{"formula": "substitutional As on the Si site at the C49-TiSi2(021)/Si(110) interface", "case": "1.19·10¹⁴ at./cm²", "xc": "HSE06", "remark": "an idealized interface; the same calculation in r2SCAN failed its lab check", "electron Schottky barrier height shift, doped minus undoped [eV]": -0.14}
{"formula": "Se in place of Ge at the interface of NiGe(101) on Ge(111)", "case": "0.9×10¹⁴ per cm²", "xc": "r2SCAN", "remark": "an idealized interface; this method failed its lab check", "electron Schottky barrier height shift, doped minus undoped [eV]": -0.05}
{"formula": "Sb in place of Si at the interface of MoSi2(110) on Si(001)", "case": "1.12×10¹⁴ per cm²", "xc": "HSE06", "remark": "an idealized interface; the same calculation in r2SCAN failed its lab check", "electron Schottky barrier height shift, doped minus undoped [eV]": -0.10}
{"formula": "arsenic replacing silicon at the interface between MoSi2(110) and Si(111)", "case": "0.49·10¹⁴ at./cm²", "xc": "r2SCAN", "remark": "an idealized interface; this method failed its lab check", "electron Schottky barrier height shift, doped minus undoped [eV]": -0.06}
{"formula": "S in place of Si at the interface of TiN(001) on Si(001)", "case": "1.35×10¹⁴ per cm²", "xc": "HSE06", "remark": "a coarse k-mesh; a lone dopant may differ; an idealized interface; the same calculation in r2SCAN failed its lab check", "electron Schottky barrier height shift, doped minus undoped [eV]": 0.03}
{"formula": "phosphorus replacing silicon at the interface between HfSi2(010) and Si(001)", "case": "0.42·10¹⁴ at./cm²", "xc": "r2SCAN", "remark": "an idealized interface; this method failed its lab check", "electron Schottky barrier height shift, doped minus undoped [eV]": -0.02}
{"formula": "silicon replacing germanium at the interface between NiGe(010) and Ge(001)", "case": "0.78·10¹⁴ at./cm²", "xc": "r2SCAN", "remark": "the Fermi level reaches a band edge; an idealized interface; this method failed its lab check", "electron Schottky barrier height shift, doped minus undoped [eV]": 0.00}
{"formula": "O substituting for As at the Pd(001)/GaAs(001) interface", "case": "1.56·10¹⁴ at./cm²", "xc": "HSE06", "remark": "a coarse k-mesh; an idealized interface; the same calculation in r2SCAN failed its lab check on Si and Ge", "electron Schottky barrier height shift, doped minus undoped [eV]": -0.29}
{"formula": "phosphorus replacing silicon at the interface between NiSi(212) and Si(001)", "case": "0.56·10¹⁴ at./cm²", "xc": "r2SCAN", "remark": "a nearly equal site gives another shift; an idealized interface; this method failed its lab check", "electron Schottky barrier height shift, doped minus undoped [eV]": -0.04}